r2SCAN run on AgMn2InS4 (No. 121) (remark: without LO-TO splitting) finished: highest zone-center phonon = 320 cm-1
HSE06 run on Zr3SnH (No. 221) (remark: without LO-TO splitting) finished: highest zone-center phonon = 934 cm-1
r2SCAN+D3(BJ) run on C7H9N (No. 15), at 3 GPa (remark: doubtful: the cell isn't fully relaxed; without LO-TO splitting) finished: highest zone-center phonon = 3186 cm-1
r2SCAN run on Cs2LiFe(CN)6 (No. 225) (remark: has imaginary modes; without LO-TO splitting) finished: highest zone-center phonon = 2195 cm-1
rev-vdW-DF2 run on MgSn2Br6 (No. 12) (remark: without LO-TO splitting) finished: highest zone-center phonon = 271 cm-1
MACE-MPA-0 (machine-learned potential) run on MgLaScO4 (Aem2) (remark: without LO-TO splitting) finished: highest zone-center phonon = 598 cm-1
r2SCAN run on BaMnGe (No. 129) (remark: without LO-TO splitting) finished: highest zone-center phonon = 200 cm-1
PBEsol run on UAs (P63/mmc) (remark: without LO-TO splitting) finished: highest zone-center phonon = 200 cm-1
SevenNet-l3i5 (machine-learned potential) run on LaTiNbO6 (No. 163) (remark: without LO-TO splitting) finished: highest zone-center phonon = 693 cm-1
PBEsol run on Al4B2As3Sb3 (No. 156) (remark: without LO-TO splitting) finished: highest zone-center phonon = 592 cm-1
r2SCAN+rVV10 run on K5AuO2Te (No. 123) (remark: without LO-TO splitting) finished: highest zone-center phonon = 602 cm-1
r2SCAN+rVV10 run on TiMnTe4 (No. 164), at 1.5 GPa (remark: without LO-TO splitting) finished: highest zone-center phonon = 281 cm-1